| Compound | Symmetry | Method | Result |
|---|---|---|---|
| Al8 Co2 Fe2 Hf1 | C2/m | DFT-r2SCAN | unit cell volume 359.1 Å³; number of atoms in the cell 26; volume per atom 13.81 Å³ |
| O5 S1 Ti1 | Pnma | HSEsol | volume of the unit cell (28 atoms) 375.5 Å³; volume per atom 13.41 Å³ |
| Cu3 O4 Ti1 | Cm | DFT-r2SCAN | unit cell volume (16 atoms) 198.9 Å³ |
| Ba2 Mn1 Mo1 O6 | P4/mmm | r2SCAN+rVV10 | conventional cell volume 131.5 Å³; number of formula units Z 1; volume per atom 13.15 Å³ |
| YAgSe2 | C2/m | DFT (LDA) | volume of the conventional unit cell (16 atoms) 383.8 Å³ |
| Ga1 La1 Zn3 | I4mm | r2SCAN+rVV10 | volume of the conventional unit cell (10 atoms) 191.6 Å³; volume per atom 19.16 Å³ |
| Cs1 S8 W4 | P-1 | DFT-r2SCAN | cell volume V (13 atoms) 327.2 Å³ |
| Hf1 Nb1 Sn1 | Fmm2 | DFT-r2SCAN | cell volume V (Z = 4) 243.8 Å³ |
| Sb3 Sc3 Te1 Y1 | Amm2 | DFT-r2SCAN | volume of the unit cell 426.2 Å³; number of atoms in the cell 16 |
| Au1 In2 Sn1 | P-6m2 | DFT-PBE | cell volume (4 atoms) 102.8 Å³ |
| MgSiN2 | R-3m | DFT-r2SCAN | cell volume (hexagonal axes) 100.7 Å³; number of formula units Z 3 |
| Pt2Cu | P-3m1 | DFT-r2SCAN | cell volume V (Z = 1) 42.57 Å³ |